First-principles data

According to Boltzmann equation in r2SCAN+U, with Mn's mass set to 65.4, MnZn3O4 (I-42m, No. 121) (temperature: 300, mass of: Mn, mass: 65.4) has a mean relative phonon linewidth at 300 K (BTE, r2SCAN+U, one element's mass changed) of 0.77 %, a κC/(κP + κC) at T = 300 K (phonon BTE, r2SCAN+U, mass substitution on one element) of 1.39 %, a four-phonon scattering fraction for heat-carrying phonons at 300 K (BTE, r2SCAN+U, one element's mass changed) of 16.4 % and a κ-weighted median phonon MFP at 300 K with mass substitution on one element (Boltzmann transport, r2SCAN with Hubbard U) of 102.1 nm.